Computed values

When Sr₄Nb₃O₁₀ [I4/mmm] is calculated with r²SCAN, the unit cell volume (34 atoms) is 467.5 Å³. When VIr₃Al₂ [P4/mmm] is calculated with HSE, the unit cell volume (6 atoms) is 80.24 Å³. We ran r2SCAN+rVV10 on Rb₆AlSb₃ [P2₁/m] and found that its volume of the conventional unit cell (Z = 2) is 793.8 Å³. We ran r²SCAN on Ba₂CaF₆ [Immm] and found that its volume of the conventional unit cell (Z = 2) is 315.9 Å³. We ran PET-OMAD-S (machine-learned potential) on Al4CuIr [I422] and found that its volume of the conventional unit cell (Z = 2) is 180.1 Å³ and its volume per atom is 15.00 Å³. When NpN₂ [Fm3̄m] is calculated with r²SCAN, the unit cell volume (Z = 4) is 142.8 Å³. We ran GGA-PBE on Ga₂Al₂Sb₃As [Pm] and found that its volume of the unit cell is 226.5 Å³ and its number of formula units Z is 1. When KLaCr2O8 [P21/c] is calculated with r²SCAN, the cell volume V is 719.5 Å³ and the number of formula units Z is 4. When In₃GaP₄ [P4̄m2] is calculated with PET-OMat-S (machine-learned potential), the conventional cell volume is 199.8 Å³ and the number of formula units Z is 1. When VP4O12 [Pbcn] is calculated with r2SCAN+U, the unit cell volume (68 atoms) is 931.6 Å³. We ran r²SCAN on LiBeSiAsSe₂ [C222₁] and found that its unit cell volume is 486.2 Å³ and its number of atoms in the cell is 24. We ran PET-OMat-S (machine-learned potential) on Ba₂IrNiO₆ [Fm3̄m] and found that its unit-cell volume (Z = 4) is 542.6 Å³ and its volume per atom is 13.57 Å³.